First-principles data

We ran MS2 on monoclinic LiBO₂ and found that its unit cell volume (Z = 4) is 147.7 Å³ and its volume per atom is 9.230 Å³.
We ran r2SCAN+rVV10 on TcK₂Br₆ (space group P4/mnc, #128) and found that its cell volume V (18 atoms) is 542.2 Å³.
When Cs6RbKAu4P4 (space group Cm) is calculated with PBEsol, the volume of the conventional unit cell is 1034 Å³, the number of atoms in the cell is 32 and the volume per atom is 32.32 Å³.
When LaCaN₂H (space group Pmn2₁, #31) is calculated with r2SCAN+rVV10, the unit cell volume (Z = 2) is 141.6 Å³ and the volume per atom is 14.16 Å³.
When OsHf₂Br₂ (space group I4/mmm, #139) is calculated with r2SCAN+rVV10, the cell volume V (Z = 2) is 209.1 Å³.
We ran HSE06+D3 on TiSnBr₆ (space group C2/m, #12) and found that its volume of the conventional unit cell (16 atoms) is 513.7 Å³.
When B₄P₂AsSb (space group P-4m2, #115) is calculated with TM, the cell volume V (8 atoms) is 107.0 Å³ and the volume per atom is 13.37 Å³.
We ran MACE-MPA-0 (machine-learned potential) on zinc-blende BN and found that its volume of the conventional unit cell (Z = 4) is 48.04 Å³ and its volume per atom is 6.005 Å³.
We ran r2SCAN on Ni₂PdCo₂ (space group R-3m, #166) and found that its unit cell volume (hexagonal axes, Z = 3) is 175.3 Å³.
We ran r2SCAN on RhYTe (space group F-43m, #216) and found that its unit-cell volume is 274.8 Å³, its number of atoms in the cell is 12 and its volume per atom is 22.90 Å³.
We ran r2SCAN on Al₂Cu₄Y₃ (space group C2/m, #12) and found that its unit cell volume (Z = 2) is 342.5 Å³.
We ran PBEsol on In₂La₅K₂Te₆ (space group P-3m1, #164) and found that its volume of the unit cell (Z = 1) is 516.5 Å³.